{"compound": "Fe3MoAl2", "space_group": "P3m1", "method": "DFT (PBEsol)", "energy of mixing from Fe2Al and Mo2Al in the P-3m1 structure [meV/atom]": 74.92, "Poisson's ratio (Hill average)": 0.328, "longitudinal speed of sound in a polycrystal [km/s]": 6.235, "transverse speed of sound in a polycrystal [km/s]": 3.157, "elastic Debye temperature [K]": 454.1}